formula & functional & hole barrier from the first layer into the second [eV] & theoretical first layer's gap [eV] & theoretical second layer's gap [eV] \\
\hline
Ge/Al$_x$Ga$_{1-x}$As (x = 0.875) interface on Ge(110) & HSE06 + SOC & 1.167 & 0.716 & 1.959 \\